Simulation summary

| Formula | Space group | Theory | Vibrational free energy at 50 K [meV atom⁻¹] | Vibrational free energy at 100 K [meV atom⁻¹] | Vibrational free energy at 200 K [meV atom⁻¹] | Vibrational free energy at 298 K [meV atom⁻¹] | Vibrational free energy at 600 K [meV atom⁻¹] | Vibrational free energy at 1000 K [meV atom⁻¹] |
|---|---|---|---|---|---|---|---|---|
| trigonal PdTe2 | P-3m1 | r²SCAN+rVV10 | 21 | 15 | -12 | -50 | -211 | -484 |